Computed values

Crystal  Symmetry  Theory  Energy above the convex hull [meV atom⁻¹]  Cohesive energy of the solid [eV/atom]  Theoretical density [g cm⁻³]  Formation energy per atom including spin-orbit coupling [eV/atom]
Ti3TeO8  P1  r2SCAN  137  5.88  3.04  -2.624